{"compound": "Ag2MgSnS4", "space_group": "No. 82", "system": "point defect Al(Mg)", "method": "DD-RSH-CAM", "remark": "further charges may be stable", "E(1+/0) - E_VBM [eV]": 2.50, "E_CBM - E(1+/0) [eV]": 0.04}
{"compound": "zinc blende GaSb", "system": "Va(Sb)–H(i) pair", "method": "DFT (r2SCAN)", "remark": "v_Sb–H_i(-1) can rearrange into a lower defect; v_Sb–H_i can rearrange into a lower defect", "E(0/1−) - E_VBM [eV]": 0.45}
{"compound": "Lu2ZrO5", "space_group": "No. 63", "system": "point defect Va(O), crystallographic site 8f, atomic coordinates (0, 0.05, 0.62)", "method": "DD-RSH-CAM", "E(1−/2−) - E_VBM [eV]": 7.33, "E_CBM - E(1−/2−) [eV]": 0.03}
{"compound": "CaSc2O4", "space_group": "No. 63", "system": "point defect Va(Ca)", "method": "r2SCAN with HSE06 band edges", "E(1+/0) - E_VBM [eV]": 0.87, "E_CBM - E(1+/0) [eV]": 3.62, "E(1−/2−) - E_VBM [eV]": 1.38, "E_CBM - E(1−/2−) [eV]": 3.11}
{"compound": "PoO2", "space_group": "Fm-3m", "system": "interstitial O", "method": "DD-RSH-CAM", "E(4+/2+) - E_VBM [eV]": 0.90, "E_CBM - E(4+/2+) [eV]": 1.93, "E(2+/1+) - E_VBM [eV]": 0.95, "E_CBM - E(2+/1+) [eV]": 1.88, "E(1+/0) - E_VBM [eV]": 0.95, "E_CBM - E(1+/0) [eV]": 1.87}
{"compound": "monoclinic HfO2", "space_group": "P21/c", "system": "Al on Hf's site next to Ta on Hf's site", "method": "hybrid DFT (HSE06)", "E(1+/0) - E_VBM [eV]": 0.61, "E_CBM - E(1+/0) [eV]": 5.07, "E(0/1−) - E_VBM [eV]": 4.85, "E_CBM - E(0/1−) [eV]": 0.84, "E(1−/2−) - E_VBM [eV]": 5.37, "E_CBM - E(1−/2−) [eV]": 0.32}
{"compound": "wurtzite AlN", "space_group": "P63mc", "system": "O on N's site next to interstitial H", "method": "PBE0", "E(2+/0) - E_VBM [eV]": 2.81}
{"compound": "rock-salt ScN", "space_group": "Fm-3m", "system": "Zn on Sc's site", "method": "hybrid DFT (HSE06)", "E(0/1−) - E_VBM [eV]": 0.00, "E_CBM - E(0/1−) [eV]": 0.92}
{"compound": "amorphous GeO2", "system": "F on O's site, mean over sites", "method": "DFT (r2SCAN)", "remark": "the same calculation in HSE06 failed its lab check; a learned potential made the glass", "E(1+/0) - E_VBM [eV]": 2.96, "E(0/1−) - E_VBM [eV]": 2.73, "E(1+/1−) - E_VBM [eV]": 2.85}
{"compound": "TiO2-II", "space_group": "Pbcn", "system": "Ga on Ti's site", "method": "r2SCAN with HSE06 band edges", "E(0/1−) - E_VBM [eV]": 0.61, "E_CBM - E(0/1−) [eV]": 3.59}
{"compound": "SrBiO2Br", "space_group": "Cmcm", "system": "La on Sr's site", "method": "r2SCAN with HSE06 band edges", "remark": "further charges may be stable", "E(1+/0) - E_VBM [eV]": 3.55, "E_CBM - E(1+/0) [eV]": 0.70}
{"compound": "BiS2", "space_group": "C2/m", "system": "F on S's site, site 4i at 0.16 0 0.84", "method": "r2SCAN+rVV10 with HSE06 band edges", "E(1+/1−) - E_VBM [eV]": 1.46, "E_CBM - E(1+/1−) [eV]": 0.23}
{"compound": "InGaZnO4", "space_group": "No. 10", "system": "Va(Ga)–Va(O) pair, alloy with ordered site occupancy", "method": "hybrid DFT (HSE06)", "remark": "the host may rearrange around v_Ga–v_O(+2); a lower state of v_Ga–v_O(+2) may be missing", "E(2+/0) - E_VBM [eV]": 1.03, "E_CBM - E(2+/0) [eV]": 1.95}
{"compound": "BaSi2O5", "space_group": "C2/c", "system": "Cr on Si's site, site 8f at 0.07 0.11 0.77", "method": "hybrid DFT (HSE06)", "E(2+/1+) - E_VBM [eV]": 0.14, "E_CBM - E(2+/1+) [eV]": 6.43, "E(1+/0) - E_VBM [eV]": 1.63, "E_CBM - E(1+/0) [eV]": 4.95, "E(0/1−) - E_VBM [eV]": 4.07, "E_CBM - E(0/1−) [eV]": 2.50}
{"compound": "BaSi6ON8", "space_group": "No. 44", "system": "point defect Va(Si), crystallographic site 4d, (x, y, z) = (0, 0.34, 0.46)", "method": "hybrid DFT (HSE06)", "E(3−/4−) - E_VBM [eV]": 2.51, "E_CBM - E(3−/4−) [eV]": 3.11}
{"compound": "Ta9VO25", "space_group": "No. 82", "system": "point defect F(O), 8g site at (0.18, 0.78, 0.01)", "method": "r2SCAN with HSE06 band edges", "remark": "further charges may be stable", "E(1+/0) - E_VBM [eV]": 3.23, "E_CBM - E(1+/0) [eV]": 0.82}